Computed values

crystal; space group; functional; result
Ba2Sr9Ca; #123; DFT (r2SCAN); "cell volume (Z = 1) 694.3 Å³; volume per atom 57.86 Å³"
LaEu3Si4; Pmm2; DFT (r2SCAN); unit-cell volume (Z = 1) 201.4 Å³
BaVSe3; Pm-3m; DFT-PBEsol; volume of the conventional unit cell (5 atoms) 119.6 Å³
Sr3Ga2Se6; #139; DFT (r2SCAN); "cell volume 607.1 Å³; number of formula units Z 2"
TeSe; P4/mmm; PET-OMat-S (machine-learned potential); "cell volume 55.55 Å³; number of formula units Z 1; volume per atom 27.77 Å³"
Mg4ZnCu3; #123; DFT (LDA); "unit-cell volume 119.3 Å³; number of formula units Z 1"
Cs3Pd6Se8; #38; DFT (r2SCAN); "unit cell volume 1053 Å³; number of atoms in the cell 34"
Mg5Al6O14; #51; DFT-PBEsol; "volume of the conventional unit cell 476.0 Å³; number of atoms in the cell 50"
CsK2Tl3I6; C2/m; r²SCAN+rVV10; "cell volume V 1076 Å³; number of atoms in the cell 24; volume per atom 44.83 Å³"
Li2NiP2O7; #4; r²SCAN+U; unit cell volume (Z = 2) 267.8 Å³
HCdOF; #62; AM05; unit-cell volume (Z = 4) 194.5 Å³
KNaAu2Te2; Amm2; r²SCAN+D3(BJ); "unit cell volume 374.1 Å³; number of formula units Z 2"
HfTaW2C4; #65; r²SCAN+SOC; "cell volume 175.6 Å³; number of formula units Z 2"
LuO(OH); #31; r²SCAN+D4; "conventional cell volume 86.32 Å³; number of formula units Z 2"
PdNiGaAg; #8; SevenNet-l3i5 (machine-learned potential); "unit cell volume 119.2 Å³; number of atoms in the cell 8"
TlCu2InCl6; R-3; PET-OMat-S (machine-learned potential); "cell volume V (hexagonal axes) 861.7 Å³; number of formula units Z 3; volume per atom 28.72 Å³"
Ga3ScO6; #148; DFT (r2SCAN); "unit cell volume (hexagonal axes, 60 atoms) 630.5 Å³; volume per atom 10.51 Å³"
Er2ReC2; #62; DFT (r2SCAN); unit cell volume (Z = 4) 319.8 Å³
HfTaSi2; #47; DFT (LDA); "volume of the conventional unit cell 63.58 Å³; number of atoms in the cell 4"
Sn4SiGe3O16; #25; MACE-MPA-0+D3(BJ) (machine-learned potential); "unit-cell volume 258.2 Å³; number of formula units Z 1"
diamond (C); -; DFT-PBE; volume of the conventional unit cell (8 atoms) 45.58 Å³
Na2PdC2; #164; BLYP; "volume of the conventional unit cell 95.87 Å³; number of formula units Z 1"
Sc2CrC3; #55; DFT (r2SCAN); conventional cell volume (24 atoms) 267.1 Å³
TaNb2WSe8; #44; r²SCAN+rVV10; unit-cell volume (Z = 2) 520.4 Å³